Pt5In [P-62m], (0001) plane strained biaxially by -1.6% by PBEsol => frequency of the lowest Γ-point optical mode (negative values denote imaginary frequencies) 54.47 cm^-1
PbBe3TeSSe2 [Cm] by r2SCAN => frequency of the lowest Γ-point optical mode (negative values denote imaginary frequencies) 77.03 cm^-1, mean clamped-ion dielectric constant 7.877, isotropically averaged refractive index n(λ → ∞) 2.807
SrLaCo2N2 [P-4m2] by r2SCAN (remark: doubtful: a missing or small moment may come from starting with too little spin, or none) => frequency of the lowest Γ-point optical mode (negative values denote imaginary frequencies) 96.65 cm^-1
Li2AcGaSe3S [Cm] by PET-OMat-S+D3(BJ) (machine-learned potential) => frequency of the lowest Γ-point optical mode (negative values denote imaginary frequencies) 71.90 cm^-1